First-principles data

crystal  symmetry  system  method  result  measured
BaCaPb intermetallic  Pnma, orthorhombic  -  DFT (PBE)  density 5.38 g/cm3; signed distance to the hull of all other phases (positive above) -45 meV atom⁻¹; cohesive energy of the solid 2.85 eV atom⁻¹  -
Ba3CrN3  P63/m  wavelength: 633, thickness: 10  r2SCAN+rVV10  R at 633 nm 23 %; −ε′/ε″ (633 nm) 0.00; CIELAB L* 58; CIELAB a* -4; CIE b* 4; chroma 6  -
hafnium zirconium oxide HfZr$_{2}$O$_{6}$  I4$_{1}$/amd, tetragonal  -  HSE06 hybrid DFT  calculated band gap 5.6 eV  -
NaF  Pm-3m  -  HSE06 hybrid DFT  calculated band gap 8.3 eV  NaF (Fm-3m): band gap 12.0 eV (298 K, approximate value)
lithium iron oxide Li$_{2}$FeO$_{3}$  Fddd, orthorhombic  -  r2SCAN+U  calculated band gap 1.0 eV  -
NbMo intermetallic  Pm$\bar{3}$m, cubic  -  DFT (PBE)  electronic density of states near the Fermi level (within about 0.2 eV) 0.604 states/eV per atom; direction-averaged ω$_{p}$ 8.207 eV; ρ$_{0λ}$ averaged over transport directions 6.458 10⁻¹⁶ Ω m²  -
cesium rubidium potassium sulfide CsRb$_{2}$KS$_{4}$  Pmm2, orthorhombic  -  r2SCAN+rVV10  volume per atom 37 Å³ per atom  -
fluorite-type LaH$_{2}$  Fm$\bar{3}$m, cubic  (001) biaxial strain, ε = -0.5%  DFT (PBEsol)  basal-plane ρλ 16.60 10⁻¹⁶ Ω m²; ρλ along the c-axis 16.98 10⁻¹⁶ Ω m²; strain energy per atom 0.193 meV atom⁻¹; ⟨σ$_{∥}$⟩ (tension positive) -0.426 GPa  -
Cs$_{2}$TeS$_{2}$  Imm2, orthorhombic  -  HSE06 hybrid DFT  calculated direct gap E$_{g}$^dir 1.97 eV  -
cesium rubidium bromide CsRbBr$_{6}$  P2$_{1}$/m, monoclinic  -  r2SCAN with independent particles and HSE06's gap, at long wavelengths  Δn(ω→0) in the IPA 0.624; independent-particle refractive index in the long-wavelength limit 2.00  -
Zn$_{2}$SeTe  R3m, rhombohedral  +1.5% biaxial strain parallel to (0001), zero out-of-plane strain  DFT-LDA  softest optical mode frequency at q = 0 (negative if unstable) 41.49 cm^-1  -
antiperovskite Ca3BiN  Pm-3m  -  DFT (PBEsol)  density 5.01 g/cm3  -